First-principles data

ordered RuTe0.5Se1.5 (space group Pm) / r2SCAN+rVV10 / ρλ figure of merit along the worst transport axis: 203 ×10⁻¹⁶ Ω m²
SrLa4Co2 (space group P-1) / r2SCAN / ρλ figure of merit along the worst transport axis: 60.5 ×10⁻¹⁶ Ω m²
Ge3NiSc2 (space group Cm) / r2SCAN / ρλ figure of merit along the worst transport axis: 21.0 ×10⁻¹⁶ Ω m²
V5Si3N (space group P63/mcm) / r2SCAN / ρλ figure of merit along the worst transport axis: 17.0 ×10⁻¹⁶ Ω m²
Ga2PdYZn (space group I-4m2) / r2SCAN / ρλ figure of merit along the worst transport axis: 12.1 ×10⁻¹⁶ Ω m²
Rh5Ru2V (space group Fmm2) / r2SCAN / ρλ figure of merit along the worst transport axis: 10.2 ×10⁻¹⁶ Ω m²
Ir3Mg2Sn (space group P-3m1) / r2SCAN / ρλ figure of merit along the worst transport axis: 17.7 ×10⁻¹⁶ Ω m²
GaZn2 (space group Pnma) / r2SCAN / ρλ figure of merit along the worst transport axis: 17.8 ×10⁻¹⁶ Ω m²